Calculated properties

MACE-MPA-0 (machine-learned potential) predicts that GaAlN2 (space group Pmn21) has a unit cell volume (8 atoms) of 89.46 Å³.

DFT (r2SCAN) predicts that Dy5Tl3 (space group I4/mcm) has a unit cell volume of 916.2 Å³, a number of atoms in the cell of 32 and a volume per atom of 28.63 Å³.

DFT (r2SCAN) predicts that CuWO3 (space group P4mm) has a unit cell volume (Z = 16) of 1085 Å³.

optB86b-vdW gives alpha-NaVO3 (space group C2/c) a unit cell volume of 558.4 Å³ and a number of formula units Z of 8.

r2SCAN+U predicts that La2Ni2O5 (space group #15) has a unit-cell volume of 458.6 Å³ and a number of formula units Z of 4.

HSEsol predicts that CuPS (space group #8) has a volume of the unit cell of 218.2 Å³ and a number of formula units Z of 4.

DFT (r2SCAN) gives Co6C9H14Se6 (space group #8) a cell volume (70 atoms) of 922.6 Å³ and a volume per atom of 13.18 Å³.

DFT (PBEsol) predicts that Pb5S4Te (space group C2/m) has a cell volume of 542.2 Å³, a number of formula units Z of 2 and a volume per atom of 27.11 Å³.